First-principles data

Crystal; Symmetry; Method; Result
Na2BeSi; Cmcm; r2SCAN; magnetic moment 0.00 μB per formula unit
AlBrS; No. 62; r2SCAN+rVV10; net moment 0.00 μB/formula unit